First-principles data

cubic SrTiO$_3$; G0W0 with the Bethe-Salpeter equation (from r2SCAN) (remark: estimated for the indirect exciton, with the direct one at 3.85 eV); calculated E$_g$^opt (G0W0+BSE) 3.44 eV; vs experimental value: band gap = 3.25 eV (perovskite, indirect)